Computed values

| formula | theory | remark | result |
|---|---|---|---|
| tetragonal LaOF(100)/β-Mg2Si(111) heterojunction | r2SCAN+rVV10 with HSE06 band edges | - | valence offset (film less substrate) -4.11 eV; conduction offset (film less substrate) 1.74 eV |
| F-43m VFeSb(110) on Pca21 ZrO2(110) | r2SCAN+rVV10 with HSE06 band edges | - | valence offset (film less substrate) 3.38 eV; conduction offset (film less substrate) -0.679 eV |
| monoclinic Y2SiO5(20-1)/trigonal Li2ZrF6(10-11) heterojunction | r2SCAN+rVV10 with HSE06 band edges | - | valence offset (film less substrate) 2.63 eV; conduction offset (film less substrate) 0.21 eV |
| C2/c ZrMo2O8(001) on Pbam PbZrO3(100) | r2SCAN+rVV10 with HSE06 band edges | - | valence offset (film less substrate) -3.42 eV; conduction offset (film less substrate) -2.62 eV |
| P4mm BaTiO3(110) on C2/m AlWO4(20-1) | r2SCAN+rVV10 with HSE06 band edges | - | valence offset (film less substrate) -0.414 eV; conduction offset (film less substrate) 0.540 eV |
| cubic InP(110)/tetragonal CuInSe2(110) heterojunction | r2SCAN+rVV10 with HSE06 band edges | - | valence offset (film less substrate) -0.18 eV |
| Pmn21 Cu3PSe4(010) on Pnma SnS(100) | r2SCAN+rVV10 with HSE06 band edges | - | valence offset (film less substrate) -0.33 eV |
| tetragonal Ba2ZrO4(001)/rhombohedral RbHoS2(0001) heterojunction | r2SCAN+rVV10 with HSE06 band edges | 4f levels left out | valence offset (film less substrate) -2.20 eV; conduction offset (film less substrate) -0.74 eV |